| Compound | Symmetry | Functional | Result |
|---|---|---|---|
| Zr2CoPt3Si4 | P-4m2 | DFT (r2SCAN) | total DOS at the Fermi energy calculated with SOC 0.17 per eV per atom; atomization energy per atom with SOC 5.93 eV per atom |
| PtRh₂Ru₂ | #164 | DFT (r2SCAN) | shear modulus of elasticity 151 GPa; elastic modulus 387 GPa; Poisson ratio 0.28; calculated density 14.3 g cm⁻³; bulk modulus B 296 GPa; universal elastic anisotropy (AU) 0.29 |